Simulation summary

AuFeTe2 (P-3m1, trigonal); DFT-PBE; magnetic moment: 0.00 μB/formula unit
Pb5TeO8 (P2_1/c, monoclinic); DFT-HSE06; magnetic moment: 0.00 μB/formula unit
Sc2O2Se (P6_3/mmc, hexagonal); r2SCAN+rVV10; magnetic moment: 0.00 μB/formula unit
W5Al3 (P4/mmm, tetragonal); DFT-r2SCAN; magnetic moment: 0.00 μB/formula unit